DFT results

When rubidium potassium iodide (RbK3I4) (P2/c, #13) is calculated with r2SCAN+rVV10, the volume of the unit cell is 710.6 Å³ and the number of formula units Z is 2.
We ran DFT (r2SCAN) on Mn2LiNaCs2Te4 (C222, #21) (remark: not the ground state) and found that its volume of the unit cell is 689.9 Å³, its number of formula units Z is 2 and its volume per atom is 34.49 Å³.
When Y6Ge2SiSe3 (C2/m, #12) is calculated with r2SCAN+rVV10, the volume of the unit cell is 593.8 Å³, the number of atoms in the cell is 24 and the volume per atom is 24.74 Å³.
We ran DFT (r2SCAN) on V2CoB6 (P6/mmm) and found that its volume of the unit cell (9 atoms) is 67.95 Å³.